DFT results

[PBEsol+DMFT at 600 K] V₂Cs₃Br₉ (P6₃/mmc), double counting: following, kelvin: 600: relative spectral weight of the magnetic ions at the poorer edge of that gap = 79 %
[PBEsol+DMFT at 600 K] Ca2FeO4 (P21/c), double counting: following, kelvin: 600: relative spectral weight of the magnetic ions at the poorer edge of that gap = 0.0 %
[PBEsol+DMFT at 600 K] Fe₂Sr₃O₅Cl₂ (I4/mmm): relative spectral weight of the magnetic ions at the poorer edge of that gap = 47 %